Formula	Symmetry	Method	Result
Th2CoC	Cmcm	r²SCAN	distance between the nearest thorium and carbon atoms 2.59 Å; shortest Co–Co distance 2.67 Å
Ba2Ag2TeSF2	P4mm	r²SCAN	distance between the nearest barium and fluorine atoms 2.63 Å; distance between the nearest silver and sulfur atoms 2.72 Å; distance between the nearest silver and tellurium atoms 2.88 Å
lanthanum nickel rhodium silicide La2NiRh3Si4	P-4m2	r²SCAN	distance between the nearest nickel and silicon atoms 2.42 Å; distance between the nearest rhodium and silicon atoms 2.42 Å; distance between the nearest lanthanum and rhodium atoms 3.20 Å
CoRh2F11	Iba2	r2SCAN+U+rVV10	distance between the nearest rhodium and fluorine atoms 1.80 Å; distance between the nearest cobalt and fluorine atoms 2.07 Å
sodium gold hydride NaAuH2	R-3m	r²SCAN	distance between the nearest gold and hydrogen atoms 1.63 Å; distance between the nearest sodium and hydrogen atoms 2.28 Å
Ir4La2SbAs3	P-4m2	r²SCAN	distance between the nearest iridium and arsenic atoms 2.43 Å; distance between the nearest iridium and antimony atoms 2.57 Å; distance between the nearest lanthanum and arsenic atoms 3.25 Å
BaSb2S4	Cc	r2SCAN+rVV10	distance between the nearest antimony and sulfur atoms 2.43 Å; distance between the nearest barium and sulfur atoms 3.14 Å
CmCu2P2	P-3m1	r²SCAN	distance between the nearest copper and phosphorus atoms 2.35 Å; d_NN(Cm–P) 2.85 Å
thallium bismuth vanadium bromide TlBiVBr6	P-31c	r2SCAN+U+rVV10	distance between the nearest vanadium and bromine atoms 2.66 Å; distance between the nearest bismuth and bromine atoms 2.87 Å; distance between the nearest thallium and bromine atoms 3.25 Å
rubidium manganese titanium sulfide RbMnTiS3	P-1	r²SCAN	distance between the nearest manganese and sulfur atoms 2.28 Å; distance between the nearest titanium and sulfur atoms 2.47 Å; distance between the nearest rubidium and sulfur atoms 3.28 Å
intermetallic CaEuRh2In4	Amm2	r²SCAN	distance between the nearest rhodium and indium atoms 2.76 Å; distance between the nearest calcium and rhodium atoms 2.91 Å; distance between the nearest europium and rhodium atoms 2.91 Å
lanthanum silver nitride La6Ag3N	P2_1/c	r²SCAN	distance between the nearest lanthanum and nitrogen atoms 2.58 Å; distance between the nearest lanthanum and silver atoms 3.06 Å